First-principles data

V2SnO5 (P6_3/mmc) by r²SCAN+U+rVV10 (remark: the magnetic order is undecided) -> magnetic moment 3.99 μB/formula unit
TiOCl (Pmmn) by r2SCAN (remark: in its own antiferromagnetic order) -> magnetic moment 0.00 μB/formula unit
La2CCl2 (Immm) by r²SCAN+rVV10 -> magnetic moment 0.44 μB/formula unit
AlRuLa2O6 (Fm-3m) by WC (remark: another spin order may be lower) -> magnetic moment 0.67 μB/formula unit
Fe4ZrSi2 (Pnnm) by r2SCAN -> magnetic moment 9.28 μB/formula unit
titanium(IV) carbonate (Pa-3) by r²SCAN+rVV10 -> magnetic moment 0.00 μB/formula unit
tulameenite (CuPt2Fe) by r2SCAN -> magnetic moment 0.00 μB/formula unit
Sb8S3 (R-3m) by rev-vdW-DF2 -> magnetic moment 0.00 μB/formula unit